{"compound": "1L h-BN contacted by TaN(100)", "method": "r2SCAN+rVV10", "WF of the contact [eV]": 3.082}